First-principles data

We ran RPBE on GeSc₂Te₄ (Cmme, No. 67) and found that its unit-cell volume is 864.8 Å³ and its number of atoms in the cell is 28.

When AlInN₂ (Pna2₁, No. 33) is calculated with r2SCAN meta-GGA, the unit-cell volume is 203.6 Å³, the number of formula units Z is 4 and the volume per atom is 12.73 Å³.

When GeSr₄Te₂ (I4̄2d, No. 122) is calculated with r2SCANh, the unit-cell volume (28 atoms) is 967.7 Å³.

When Cu₃Hf₂Rh (P4mm, No. 99) is calculated with r2SCAN-L, the unit-cell volume (Z = 1) is 92.43 Å³.

We ran r2SCAN meta-GGA on As₄BeCdGe₂ (I4̄, No. 82) and found that its unit-cell volume (Z = 2) is 359.6 Å³.

We ran SevenNet-l3i5 (machine-learned potential) on MnP-type NiSi (Pnma) and found that its unit-cell volume is 97.53 Å³ and its number of atoms in the cell is 8.

We ran r2SCAN meta-GGA on HfRu₂Zr (Fm3̄m, No. 225) and found that its unit-cell volume is 273.3 Å³ and its number of formula units Z is 4.

When K2WBr3Cl3 (Fmm2) is calculated with PET-OMat-S (machine-learned potential), the unit-cell volume (36 atoms) is 1123 Å³.

When Fe₃O₁₃Ta₄ (Cm, No. 8) is calculated with PBE+U, the unit-cell volume (Z = 2) is 597.6 Å³ and the volume per atom is 14.94 Å³.

We ran MS2 on epsilon-CoSi and found that its unit-cell volume (Z = 4) is 83.90 Å³.

When ordered Zn₀.₈₇₅Mg₀.₁₂₅ (P6̄m2, No. 187) is calculated with r2SCAN meta-GGA, the unit-cell volume is 118.8 Å³ and the number of atoms in the cell is 8.

We ran r2SCAN+rVV10 on BiLa₂Te (I4₁/amd, No. 141) and found that its unit-cell volume (16 atoms) is 560.6 Å³.